Computed values

Compound  Space group  Method  Remark  Result
Sc8Ru7Te2  Pma2  r²SCAN  -  net moment per formula unit 0.00 μB
CsIr3Te8  C2/m  r²SCAN  -  net magnetic moment 0.00 μB/formula unit
vanadium chromium aluminum oxide (VCr$_2$AlO$_6$)  R3  PW91  not the ground state  net moment per formula unit 8.0 μB
Mg2Mn3Si  C2  r²SCAN  -  net moment m per formula unit 0.00 μ_B
yttrium scandium sulfide (YScS$_3$)  Pnma  r²SCAN  -  total spin moment per formula unit 0.00 μB
sodium chromium hydride (NaCrH$_4$)  P2$_1$  HSE06  -  net magnetic moment 0.00 μB/formula unit
As1 Mn3 P2 Pd3  P-6  LDA  another spin order may be lower  total spin moment 9.13 μB per formula unit
intermetallic CoAl$_7$  P-6m2  rSCAN  another spin order may be lower  net moment 0.72 μB/formula unit
intermetallic LuMnPb$_2$  Pbam  r²SCAN  -  magnetic moment 3.67 μB/formula unit
potassium iridium oxide (K$_4$IrO$_4$)  I4/m  PBEsol  other calculations of this phase find no net moment  net moment 3.00 μB/formula unit
zinc beryllium oxide (ZnBeO$_2$)  Pna2$_1$  HSE06  -  magnetic moment per formula unit 0.00 μB
Cl6 Mn3 S3 Y2  R-3c  r²SCAN  the magnetic order is undecided  magnetic moment 0.00 μB/formula unit
Bi8CuGa16S31  P1  r²SCAN  the magnetic order is undecided  magnetic moment 1.00 μB/formula unit
VSn3S3Se5  Pm  r2SCAN+D3(BJ)  another spin order may be lower  magnetic moment per formula unit 0.99 μB
C15 NbCr2  Fd-3m  rev-vdW-DF2  -  magnetic moment per formula unit 0.00 μB
Zn2AuSbO6  I212121  r2SCAN+rVV10  -  magnetic moment per formula unit 0.00 μB
strontium rhodium arsenide (SrRh$_4$As$_3$)  Pnma  r²SCAN  -  net magnetic moment 0.00 μB/formula unit
iron indium chloride (FeIn$_2$Cl$_8$)  C2/m  r2SCAN+U+rVV10  -  magnetic moment 0.00 μB per formula unit
Cd1 Cu2 Ge3 S8  P2  r²SCAN  -  magnetic moment per formula unit 0.00 μB
sodium iron vanadium oxide (NaFeVO$_4$)  I-4  r2SCAN+rVV10  -  total spin moment per formula unit 0.00 μB
Co4 Ge1 Si3  Amm2  LDA  another spin order may be lower  net magnetic moment 1.04 μB per formula unit
actinium magnesium manganese oxide (Ac$_2$MgMnO$_6$)  Fm-3m  r2SCAN+U  -  net moment m per formula unit 0.00 μ_B
intermetallic Sr$_2$Ga  Pnma  r²SCAN  -  total spin moment 0.00 μB/formula unit
intermetallic MnNi$_3$  R-3m  LDA (VWN)  -  net moment 4.46 μB/formula unit